Compound; Symmetry; Method; Result
Ge₄RuP₄; P1; PBEsol; "cell volume (9 atoms) 161.1 Å³; volume per atom 17.90 Å³"
Ga₂InNAs₂; P3m1; PBEsol; conventional cell volume (6 atoms) 125.0 Å³